Simulation summary

## KIr2O6 (P-31m, #162)
r2SCAN meta-GGA results
unit cell volume (9 atoms): 138.2 Å³
volume per atom: 15.35 Å³

## NdTe (Fm-3m, #225)
DFT (PBEsol) results
cell volume V (Z = 4): 246.0 Å³

## BeOs2Si (Fm-3m, #225)
MACE-MPA-0 (machine-learned potential) results
volume of the conventional unit cell: 189.6 Å³
number of atoms in the cell: 16

## Ra3Pr4O9 (R3)
DFT (PBEsol) results
volume of the conventional unit cell (hexagonal axes, 48 atoms): 934.6 Å³
volume per atom: 19.47 Å³

## Sn3BN5 (Pbam)
r2SCAN meta-GGA results
conventional cell volume: 414.4 Å³
number of formula units Z: 4

## Al5P2As3 (C2)
PET-MAD-S 1.6 (machine-learned potential) results
conventional cell volume (20 atoms): 438.8 Å³

## Zr4Al3C6 (P6_3/mmc, #194)
r2SCAN meta-GGA results
cell volume V: 320.7 Å³
number of formula units Z: 2
volume per atom: 12.34 Å³

## Hf3C2N (P-3m1, #164)
r2SCAN meta-GGA results
conventional cell volume: 73.33 Å³
number of formula units Z: 1
volume per atom: 12.22 Å³